Calculated properties

1. C14 Fe2Sc (space group P63/mmc, no. 194): r²SCAN site moments (Sc) -0.73 μB
2. In2CdSiAs4 (space group I-42m, no. 121): r²SCAN+rVV10 percent change of axes for 1 percent of volume (a) 0.32, percent change of axes for 1 percent of volume (c) 0.36
3. VZr2Ba3O9 (space group C2/m, no. 12), at 300 K: r²SCAN+U cubic forces at classical thermal displacements percent of harmonic 14, four phonon percent of heat carrying phonons scattering 7, tunnelling percent of conductivity 14
4. RuSc3C4 (001) (space group C2/m, no. 12), Sc termination above Sc, 2 C and Ru: r²SCAN work function 3.0 eV
5. Sr2SnSbAs (space group P21/m), at 600 K: r²SCAN+rVV10 lattice thermal conductivity within one 100 nm grain (a) 0.58 W/(m K), lattice thermal conductivity within one 100 nm grain (b) 1.1 W/(m K), lattice thermal conductivity within one 100 nm grain (c) 0.65 W/(m K)
6. Ca6Si2O (space group Fm-3m), electrons: r²SCAN with spin–orbit coupling (remark: The undoped crystal's own electrons and holes change the coefficient by 10 μV/K or more up to 10¹⁸ per cm³ at 600 K and up to 10¹⁹ at 900 K, and the second set's often at heavier doping and lower temperature too. Those values hang on the gap, and on giving electrons and holes the same relaxation time. r2SCAN usually makes a gap too narrow. HSE06 gives these bands a gap of 0.73 eV) Seebeck coefficient at 900 K (doping 1e+18 per cm³) -224 μV/K, Seebeck coefficient at 900 K (doping 1e+19 per cm³) -230 μV/K, Seebeck coefficient at 900 K (doping 1e+20 per cm³) -158 μV/K, Seebeck coefficient at 900 K (doping 1e+21 per cm³) -86 μV/K
7. ZnMg14CuO16 (space group Pmmm, no. 47): HSE strongest infrared line in HSE06 388 cm⁻¹, strength of the strongest infrared line in HSE06 5034 km/mol per formula unit, strength per volume of all the infrared lines in HSE06 65.31 km/mol per Å³, share of the strongest infrared line in the strength of all, in HSE06 26 %, highest vibration at Γ, without the longitudinal shift, in HSE06 633 cm⁻¹
8. RaSiH6 (space group R-3m, no. 166): r²SCAN hole mass (in the ab plane) 0.93 m_e, hole mass (along c) 0.98 m_e